Computed values

Compound	Space group	Functional	Layer work function [eV]	Layer thickness between outermost nuclei [Å]	Layer spacing in the crystal [Å]	Shortest contact between layers [Å]
TiSnSe4	P2/m	r²SCAN+rVV10	6.00	3.11	6.13	3.63